First-principles data

Task: estimate the the bands' velocities (r2SCAN, with PBEsol's spin-orbit correction) result for Al5HfSiTi [Pmm2] (spin-orbit: if heavy).
Answer: ħω_p (r²SCAN) 3.26 eV

Task: estimate the the bands' velocities (r2SCAN, with PBEsol's spin-orbit correction) result for HfTaAl6 [P4/mmm] (spin-orbit: if heavy).
Answer: ħω_p (r²SCAN) 3.08 eV

Task: estimate the the bands' velocities (r2SCAN, with PBEsol's spin-orbit correction) result for C4Hf2Ti3 [C2/m] (spin-orbit: if heavy).
Answer: ħω_p (r²SCAN) 3.41 eV